formula; symmetry; system; method; result
tetragonal Hf6MoPd; I4/mmm; -; r2SCAN; cell volume per atom 20.1 Å3/atom
As2Te3(100) [C2/m] on a Nd2O3(0001) [P-3m1] substrate; -; -; r2SCAN+rVV10; "interface separation energy 0.25 J m⁻²; smallest cross-interface atomic separation 3.25 angstrom; interfacial dipole -0.05 eV"
CdSn3S3Se; R3m; on the lattice of CdPb3S3Se; r2SCAN; "mean nearest-neighbour (NN) spacing 2.776 angstrom; ⟨d⟩ from the Sn site to its 6 NNs 2.998 angstrom"
orthorhombic MgRhIn2; Cmcm; -; r2SCAN; "bare intraband plasma frequency ħω_p 4.83 eV; smallest principal value of unscreened ħω_p 3.41 eV; lowest plasmon excitation energy 12.46 eV; −ε1/ε2 at 633 nm 0.27; solar absorptance of an opaque sample 37 %; visible light transmittance of a 10 nm film 31 %"
monoclinic Bi2MgRhO6; P2_1/c; -; r2SCAN; "ρ × λ (worst axis) 95.9 ×10⁻¹⁶ Ω m²; current spin polarisation P -99 %"
(131)-oriented monoclinic ScTi5N6 surface; C2/m; -; r2SCAN+rVV10; γ_surf 1.76 J m⁻²
Rb2K4CdP2Te; R-3m; start: r²SCAN; G₀W₀@r2SCAN; "smallest direct quasiparticle gap from G0W0 on top of r2SCAN 2.23 eV; offset of the smallest direct gap above the band gap in G0W0 starting from r2SCAN 0.05 eV"
Cmcm TiSi2(010) on Fm-3m PbS(110); -; -; r2SCAN+rVV10; smallest cross-interface atomic separation 2.36 angstrom